Computed values

compound, symmetry, theory, remark, total magnetic moment [μB/formula unit]
Co2FeIn, P4/mmm, PBEsol, another spin order may be lower, 5.14
BaCoO2, P3121, PBEsol+U+SOC, other calculations of this phase find no net moment, 3.00